Simulation summary

Compound  Symmetry  System  experimental value  Functional  Result
Lu  #194  biaxial ε_∥ = +3%, (0001) plane  -  MACE-MPA-0 (machine-learned potential)  energy difference ΔE with respect to the unstrained lattice 12.57 meV/atom; average of the two in-plane principal stresses (tension taken as positive) 2.153 GPa
TiIr2Al  #123  in the unit cell of TiCo2Al  -  RPBE  calculated E_gap 0.0 eV
ScMn2H4  I41/a  -  -  r2SCAN  net magnetic moment μ 0.0 μB per atom
BaHgIn  Imm2  -  -  r2SCAN  planar-surface α_s 44 %; −Re(ε)/Im(ε) at a wavelength of 532 nm 0.25; reflectance R at λ = 532 nm 53 %; T_vis (daylight, 10 nm thick film) 28 %; absolute reflectance anisotropy between polarizations at 532 nm 18 points
BaCuVSe4  P4/n  -  -  HSE06  calculated min. direct gap 1.80 eV
TaNiP2  #62  -  -  r2SCAN  net magnetic moment μ 0.0 μB per atom
(C6O2Cl4)(Cl2)  #2  -  -  r²SCAN+D4  ρ 2.02 g/cm³
B3 ZnO  -  at a pressure of 3 GPa  ZnO (P63mc) at ambient pressure: Young's modulus = 123.5 GPa (bulk reference value, conventional grain size); ZnO (wurtzite, P63mc) at ambient pressure: Poisson's ratio = 0.35 (Voigt average from measured single-crystal stiffnesses); ZnO (zincite, P63mc) at ambient pressure: shear modulus = 44.2 GPa (polycrystal, 298 K, 99% dense, ultrasonic interferometry)  PET-OMAD-S (machine-learned potential)  shear modulus (VRH average) 35.88 GPa; Young's modulus (Voigt–Reuss–Hill average) 99.97 GPa; C11 179.9 GPa; C12 144.1 GPa; C44 56.92 GPa; Poisson's ratio (Voigt–Reuss–Hill average) 0.393
ZnAl3  #221  -  -  r2SCAN  V/N 16 Å³/atom
chalcopyrite LiGaSe2  -  -  LiGaSe2 (Pna21): density = 4.24 g/cm³ (single crystal, calculated from X-ray cell)  PBE  ρ 4.05 g/cm³; energy relative to competing phases -74 meV/atom; cohesive energy (E_coh) 3.29 eV atom⁻¹
Tb3CuSnS7  #173  -  -  r2SCAN  G-modulus 31 GPa; elastic modulus 80 GPa
PrNi2Si2  I4/mmm  -  -  PBE  ρ 6.50 g/cm³; D(E_F) 0.67 per eV per atom
Hf2Au  #139  -  -  PET-OMat-S (machine-learned potential)  ΔH_f -0.5 eV atom⁻¹
NaBaVO4  P3  -  -  r²SCAN+U  net magnetic moment μ 0.0 μB per atom
Li2Mg(CN2)2  #164  -  -  HSE06  net magnetic moment μ 0.0 μB per atom
RbTi(CO3)2  #166  -  -  r²SCAN+rVV10  calculated min. direct gap 0.79 eV
Y2PdPt  #225  -  -  r2SCAN  net magnetic moment μ 0.0 μB per atom
Li2RhIn  #216  -  -  r2SCAN  V/N 15 Å³/atom
CuGaAl  F-43m  -  -  linear response in PBEsol  electron-phonon coupling constant λ 0.31
epsilon-InSe  #187  2D form, 2-layer slab  -  PBE+D3(BJ)  energy of cleavage 0.3 J/m^2
MgH2P2O5  Fdd2  -  -  PBE  ΔH_f -1.8 eV atom⁻¹
B2NP  #115  +0.5% strain applied along the [001] axis  -  r2SCAN  V/N 9 Å³/atom
ZnAl  #123  -  -  r²SCAN, for the best-conducting or the mean polarisation  energy of the first plasmon for the polarisation of highest conductivity or averaged over polarisations 14.54 eV
CsNiGaF6  #74  -  -  r²SCAN+U  V/N 15 Å³/atom